Computed values

Formula  Symmetry  System  Theory  Result
NaMgLa2  Pmm2  -  PBEsol  lowest optical phonon frequency at Γ (imaginary shown as negative) 58.13 1/cm
LiNbO3-type ZnGeO3  R3c  -  HSE06  computed direct gap Eg^dir 3.68 eV; computed electronic band gap Eg with SOC included 3.67 eV
Cu1 S3 Sr1 Y1  P21/m, #11  -  HSE06  computed VBM–CBM gap 1.70 eV
Ba3AgAu  P-1  -  r²SCAN  Ag–Ag nearest-neighbor distance 3.03 angstrom; first-neighbor distance r(Ag–Au) 3.16 angstrom; first-neighbor distance r(Ba–Au) 3.35 angstrom
Ca1 Co2 Ga2  I4/mmm, #139  -  r²SCAN  ρ_calc 6.025 g/cm³; mean distance to the closest neighbouring atom 2.495 angstrom; a 4.084 angstrom; unit-cell parameter c 9.827 angstrom; avg. NN distance at the Ga site (4 neighbors) 2.322 angstrom
O8 Sc4 Ti1  Amm2, #38  -  DD-r²SCANH  DD-r²SCANH Eg(min. direct) − Eg(fundamental) 0.00 eV
Co8 In1  I4/mmm, #139  -  r²SCAN  Bader volume averaged over Co sites 11.4 Å³; Bader volume averaged over In sites 15.0 Å³
Al4 Co1 Pt2 (0001)  R-3m, #166  slab thickness = 6.8 Å  PBEsol  surface energy 1.55 J m⁻²
C1 Ga2 Mo2 (0001)  P63/mmc, #194  Ga termination above Mo  r²SCAN  workfunction 4.58 eV
ilmenite-type CoTiO3  -  -  r²SCAN  lowest optical phonon frequency at Γ (imaginary shown as negative) 167.8 1/cm
Rb2CrSe3  Cmcm  -  r²SCAN+U  cell volume per atom 31.5 Å³ per atom
Cu2 Mg7 Ni2  C2/m, #12  -  r²SCAN  real part of the dielectric function at 633 nm -17; imaginary part of the dielectric function at 633 nm 22
In1 Pd15 Sc4  P4/mmm, #123  -  r²SCAN  ρλ along the worst axis 22.5 ×10⁻¹⁶ Ω m²
As1 Au2 Bi1 Na4  Amm2, #38  -  r²SCAN  electric field gradient (EFG) Vzz at bismuth nuclei -32.9 ×10²¹ V/m²; ηQ(Bi) 0.77; Bi quadrupolar coupling magnitude 336 MHz; highest ν_NQR(Bi) 53.2 MHz; electric field gradient (EFG) Vzz at arsenic nuclei -10.1 ×10²¹ V/m²; ηQ(As) 0.11
Au4 Ti1  I4/m, #87  under uniaxial strain of -1.5% in the [100] direction  MACE-MPA-0 (machine-learned potential)  cell volume per atom 17.4 Å³ per atom
orthorhombic Mo2C  -  dilute substitutional Ti impurity at the Mo site (TiMo)  r²SCAN  E_sol at the solubility limit 0.26 eV; volume change ΔV 0.0 Å³ per solute atom